PbSiC [P-3m1] / PET-OMat-S (machine-learned potential) / cell volume V: 133.5 Å³ / number of formula units Z: 2
Ca<sub>5</sub>YAu<sub>6</sub> [Immm] / r2SCAN / unit cell volume (24 atoms): 560.6 Å³